At the optB86b-vdW level, molybdenum titanium carbide (Mo3TiC4) (Cmmm, no. 65) (cell parameters taken from Nb3TiC4) shows a mean density of states in a window of roughly ±0.2 eV centred on EF of 0.580 states/eV per atom.
At the PBEsol level, a thin (110)-oriented layer of Pd8ZnIn2 intermetallic (film thickness ~12 Å, plane indexed on the ordered lattice) shows a theoretical energy band gap of 0.00 eV.
According to r2SCAN with HSE06 band edges, S on O's site in Sc2(SeO3)3 (P63/m) (site 12i at 0.17 0.75 0.58) (remark: further charges may be stable) has a spectral width of the emission at T = 300 K (e⁻ capture, initial q = +2) of 0.82 eV.
At the HSE06+D3(BJ) level, an ultrathin sheet of hafnium titanium telluride (Hf2TiTe6) (R-3, no. 148) (layer number N = 1) shows a theoretical energy band gap of 0.00 eV.